First-principles data

formula & space group & method & result \\
\hline
In3BrCl3 & R3c & r²SCAN+rVV10 & a-axis plasma energy ħω_p 1.20 eV; b-axis plasma frequency 1.20 eV; plasma frequency for light polarized along c 1.82 eV; plasma frequency maximized over polarization directions 1.82 eV \\
InNb2S4 & Imm2 & r²SCAN & a-axis plasma energy ħω_p 2.59 eV; b-axis plasma frequency 0.32 eV; plasma frequency for light polarized along c 2.88 eV \\